Compound	Functional	Unit cell volume [Å³]	Number of atoms in the cell
ThCr2Si2-type ScCo2Si2	SevenNet-0 (machine-learned potential)	137.0	10